Simulation summary

Formula, Space group, Method, Result
zincospiroffite (Zn₂Te₃O₈), -, DFT-r2SCAN, unit cell volume 767.5 Å³; number of atoms in the cell 52
PbCdO2, P3121, r²SCAN+rVV10, unit cell volume (12 atoms) 207.8 Å³
terbium oxysulfide, "I4/mmm, tetragonal", SevenNet-l3i5 (machine-learned potential), unit cell volume (Z = 2) 174.0 Å³
ScZrSnC, P-6m2, DFT-PBEsol, unit cell volume (8 atoms) 141.1 Å³